Calculated properties

Crystal, Functional, Remark, Vibrational contribution to the entropy at room temperature [k_B per atom], Phonon zero-point energy [meV atom⁻¹]
a-HfO₂-SiO₂-TiO₂-ZrO₂ (molar ratio 54:24:11:11), r²SCAN+rVV10, a learned potential made the glass, 2.18, 77.5
a-B₂O₃-SiO₂-Al₂O₃ (molar ratio 60.3:27.6:12.1), r²SCAN+rVV10, a learned potential made the glass; the cells have voids, 1.66, 120
a-Se₆₁Ge₃₀Te₉, r²SCAN+rVV10, a learned potential made the glass, 4.90, 27.7
a-Al₂O₃-MgO-La₂O₃ (molar ratio 63:31.9:5), r²SCAN+rVV10, a learned potential made the glass, 1.73, 85.9
amorphous Si70Zn24Al6 oxide, r²SCAN+rVV10, a learned potential made the glass, 1.96, 95.5
a-Te₄₄Se₃₈Ge₁₈, r²SCAN+rVV10, a learned potential made the glass, 5.46, 22.9
a-HfO₂-SrO-Sc₂O₃ (molar ratio 57.9:32.8:9.3), r²SCAN+rVV10, a learned potential made the glass, 2.65, 62.0
Co₆₉Fe₁₇Ta₁₄ amorphous alloy, DFT (r2SCAN), a learned potential made the glass; some cells are partly ordered, 3.78, 34.5
amorphous Si53B47 oxide, r²SCAN+rVV10, a learned potential made the glass; the cells have voids, 1.67, 116
a-ZnO-WO₃-SnO₂ (molar ratio 69:19:12), r²SCAN+rVV10, a learned potential made the glass, 2.72, 64.2
a-SiO₂-B₂O₃ (molar ratio 76.5:23.5), r²SCAN+rVV10, a learned potential made the glass, 1.67, 114
a-Te₅₅As₃₉Ge₆, r²SCAN+rVV10, a learned potential made the glass, 5.53, 21.5
a-Se₃₉S₃₁Ge₂₃P₇, r²SCAN+rVV10, a learned potential made the glass, 4.23, 36.4
a-Hf₀.₇₆La₀.₁₆Si₀.₀₈O₀.₈₈N₀.₆₉, r²SCAN+rVV10, a learned potential made the glass, 2.55, 67.9
amorphous Hf65Al35 oxide, r²SCAN+rVV10, a learned potential made the glass, 2.18, 74.7
a-Se₆₇S₂₇In₆, r²SCAN+rVV10, a learned potential made the glass, 4.99, 28.7
a-Si₀.₇₂Ca₀.₁₇Y₀.₁₁O₀.₉₁N₀.₅₈, r²SCAN+rVV10, a learned potential made the glass, 1.71, 96.1
amorphous Si68Ca20B12 oxynitride with 60% N, r²SCAN+rVV10, a learned potential made the glass, 1.56, 104
amorphous Zn57Mg20Ga14Al9 oxide, r²SCAN+rVV10, a learned potential made the glass, 2.48, 65.8
a-Al₂O₃-HfO₂ (molar ratio 47.1:52.9), r²SCAN+rVV10, a learned potential made the glass, 1.90, 81.9
amorphous Zr50Si31Ti19, DFT (r2SCAN), a learned potential made the glass, 3.63, 37.3
a-Se₅₂As₃₉Ge₉, r²SCAN+rVV10, a learned potential made the glass, 4.88, 27.3
a-Al₂O₃-HfO₂-SiO₂ (molar ratio 75.4:12.3:12.3), r²SCAN+rVV10, a learned potential made the glass, 1.61, 90.6
a-Sc₂O₃-TiO₂-ZrO₂-La₂O₃ (molar ratio 19.1:35.5:32.9:12.5), r²SCAN+rVV10, a learned potential made the glass, 2.32, 67.4
a-Ta₂O₅-La₂O₃ (molar ratio 64:36), r²SCAN+rVV10, a learned potential made the glass, 2.71, 65.6
a-ZrO₂-SiO₂-Y₂O₃ (molar ratio 65.6:30.2:4.2), r²SCAN+rVV10, a learned potential made the glass, 2.10, 78.3
a-As₃₉Te₃₁Ge₃₀, r²SCAN+rVV10, a learned potential made the glass, 4.99, 25.2
Co₇₁Ta₁₈P₁₁ amorphous alloy, DFT (r2SCAN), a learned potential made the glass, 3.68, 36.7
a-Al₂O₃-ZrO₂-Ta₂O₅ (molar ratio 72.6:23:4.4), r²SCAN+rVV10, a learned potential made the glass, 1.70, 86.8
Zr₅₄W₂₈Al₁₈ amorphous alloy, DFT (r2SCAN), a learned potential made the glass, 4.33, 29.5
amorphous Ta65Sc35 oxide, r²SCAN+rVV10, a learned potential made the glass, 2.35, 71.2
a-Te₅₀S₃₃Ga₁₇, r²SCAN+rVV10, a learned potential made the glass; the alloy has partly unmixed, 4.93, 28.4